DFT results

With r2SCAN, we obtain for Co2Ir in Immm a total magnetic moment per atom of 1.63 μB per atom.
Calculations on TiAl in contact with InGaAs2(001) with r2SCAN with HSE06 band edges (remark: this method failed a lab check: a barrier's change between two contacts on one III–V crystal; this method failed a lab check: a barrier's change between two nitrides or other such compounds on Si or Ge) yield an n-type Schottky barrier height of -0.197 eV and a p-type Schottky barrier height of 0.716 eV.
Calculations on Hf3TaAl8 in R3m with r2SCAN yield a D(E_F) of 0.43 per eV per atom.
With r2SCAN+SOC, we obtain for Co3RhIr2 in P21/m a spin magnetization μ₀M of 1.22 T.
Calculations on Na_Ca in BaCaMg in C2/m (site fraction 1/12) with PBEsol yield a D(E) averaged from about 0.4 eV below to about 0.4 eV above E_F of 1.198 states/eV per atom.
With r2SCAN, we obtain for Co3Ni2Pt in P-1 a total magnetic moment per atom of 1.25 μB per atom.
Calculations on 2H-PbI2 in P-3m1 with r2SCAN shifted to the HSE06 gap+SOC yield a calculated absorption onset energy minus bandgap of 0.06 eV, a photon energy at which the direct absorption coefficient reaches 10 μm⁻¹ of 2.64 eV, an α_dir(589 nm) of 0.94 per μm and an ideal solar cell efficiency η (thickness L = 0.5 μm, direct absorption) of 19.7 %.
Calculations on CaMgIn4S8 in R3m with r2SCAN yield a hole effective mass in the ab plane of 1.9 m_0 and a hole mass parallel to the c-axis of 2.1 m_0.
Calculations on TiWB3 in Cmcm with r2SCAN yield a shortest B–B bond length of 1.75 Å, a nearest-neighbour bond length d(W–B) of 2.32 Å and a nearest-neighbour bond length d(Ti–B) of 2.37 Å.
Calculations on Cs3RbCu2P2 in Pm (-3.6% biaxial strain in the (100) plane, other dimensions held) with r2SCAN (remark: doubtful) yield an orientationally averaged electronic relative permittivity ε_r,∞ of 6.376 and an isotropically averaged refractive index n(λ → ∞) of 2.525.
Calculations on a (110)-oriented surface of ScIn(AsO4)2 in I-4m2 (terminated by 2 O over ScAs, from the bulk band edges) with r2SCAN yield a surface ionization potential (IP) of 8.69 eV.
With r2SCAN, we obtain for chalcopyrite MgSiAs2 (at a pressure of 2 GPa) an ε(0) of 10.6.
With r2SCAN, we obtain for hexagonal LiCdBO3 (300 K) a phonon thermal conductivity of 7.1 W/(m K), a lattice thermal conductivity without isotope scattering of 7.3 W/(m K), a κ_ph with boundary scattering for 100 nm grains of 4.7 W/(m K), a lattice contribution to the thermal diffusivity of 2.8 mm²/s, a volumetric heat capacity at constant volume of 2.56 MJ/(m³ K) and an anharmonic linewidth/frequency (heat-capacity-weighted, %) of 2.5.
With r2SCAN, we obtain for Ti8Pt3Ag in P4/mmm a silver electric field gradient (V_zz) of -8.11 ×10²¹ V/m² and an EFG asymmetry parameter η at the Ag site of 0.00.
Calculations on Co2VO3(PO4) in Cm with r2SCAN+U yield a second-order elastic constant C44 of 67.6 GPa, a second-order elastic constant C55 of 44.4 GPa, a second-order elastic constant C66 of 33.7 GPa, a second-order elastic constant C15 of 19.9 GPa, a second-order elastic constant C25 of 14.1 GPa and a second-order elastic constant C35 of 8.5 GPa.
With G0W0 from HSE06 with spin-orbit coupling, we obtain for TaNiAs in Pnma an energy margin of the topological classification (G0W0) of 0.20 eV.
With r2SCAN, we obtain for Zr8Co2Rh in C2/m a resistivity–mean free path product along the worst axis of 31.0 ×10⁻¹⁶ Ω m².
With r2SCAN, we obtain for Pt3GaB in R32 a gallium electric field gradient (V_zz) of 7.54 ×10²¹ V/m², an EFG asymmetry parameter η at the Ga site of 0.00, an absolute value of eQV_zz/h at the gallium nucleus of 31.2 MHz, a highest Ga NQR frequency of 15.6 MHz and an EFG asymmetry parameter η at the B site of 0.00.
Calculations on La2Zr2O7(110) [Fd-3m] covered by LaRh2(110) [Fd-3m] with r2SCAN+rVV10 yield a minimum interfacial distance of 2.13 Å and a dipole-induced potential shift at the interface of 1.07 eV.
Calculations on GaAl2As3 in Cc with r2SCAN (remark: signs depend on the cell's orientation) yield an electronic contribution to the electro-optic coefficient r33 of 2.47 pm/V, an electronic contribution to the electro-optic coefficient r21 of 1.69 pm/V, an electronic contribution to the electro-optic coefficient r62 of 1.69 pm/V, an electronic contribution to the electro-optic coefficient r11 of -1.69 pm/V, an electronic contribution to the electro-optic coefficient r42 of -1.19 pm/V and an electronic contribution to the electro-optic coefficient r51 of -1.19 pm/V.
With r2SCAN, we obtain for Au6Zn8Ge in R-3 a real part ε_1 of the complex permittivity for 633 nm light of -15 and an imaginary dielectric function ε_2(633 nm) of 21.
With r2SCAN, we obtain for YbRuB4 in Pbam (remark: metallic, and in good metals electrons carry most of the heat) a B/G of 1.18, a P-wave velocity V_P of 7.30 km/s, a shear-wave speed c_s of 4.60 km/s, an average sound velocity of 5.06 km/s, a Debye temperature θ_D of 702 K and a minimum lattice thermal conductivity κ_min of 2.0 W/(m K).
With r2SCAN+rVV10, we obtain for In0.48Sn0.25Ga0.18Al0.09O1.625 glass (remark: a learned potential made the glass) a high-frequency dielectric constant of 4.12 and an ε_static of 15.4.
With optB86b-vdW, we obtain for LuZrN2 in R-3m a formation energy per atom of -2.04 eV/atom.
With r2SCAN+rVV10, we obtain for C9H11AlN2 in C2/m a formation energy per atom of -0.10 eV/atom.
Calculations on BaSe(100) [Fm-3m]/TbPO4(110) [I41/amd] with r2SCAN+rVV10 with HSE06 band edges (remark: 4f levels left out) yield a VBO (BaSe relative to TbPO4) of 3.17 eV and a CBO (BaSe relative to TbPO4) of -2.07 eV.
Calculations on KTlO2 in P-3m1 (at the lattice parameters of KInO2) with MS2 yield a calculated VBM–CBM gap of 1.35 eV.
With r2SCAN+SOC, we obtain for electrons in La2AgGaS5 in Cmc21 a thermoelectric power at room temperature and a carrier density of 1e+18 cm⁻³ of -532 μV K⁻¹, a thermoelectric power at room temperature and a carrier density of 1e+19 cm⁻³ of -336 μV K⁻¹, a thermoelectric power at room temperature and a carrier density of 1e+20 cm⁻³ of -150 μV K⁻¹ and a thermoelectric power at room temperature and a carrier density of 1e+21 cm⁻³ of -25 μV K⁻¹.
Calculations on Ti5PtZn2 in I4/mmm with r2SCAN yield a C_abs/V of a small sphere in water (400–700 nm) of 15 μm²/μm³ and a C_abs/V of a small sphere in water (700–1350 nm) of 4.8 μm²/μm³.
Calculations on Nd2Co(SO4)2(TeO3)2 in P-1 with r2SCAN+U yield a shear modulus of 22.0 GPa, a Young modulus of 56.8 GPa, a Poisson ratio (ν) of 0.29, a density ρ of 4.85 g cm⁻³, a bulk modulus (K) of 37.8 GPa and a Ranganathan–Ostoja-Starzewski anisotropy index of 3.8.
With r2SCAN, we obtain for Sc2TiNi9 in P4/mmm a C_abs/V of a small sphere in water (400–700 nm) of 9.1 μm²/μm³ and a C_abs/V of a small sphere in water (700–1350 nm) of 2.2 μm²/μm³.
Calculations on NbSi in Cmcm with MACE-MPA-0 (machine-learned potential) yield a formation energy per atom of -0.59 eV/atom.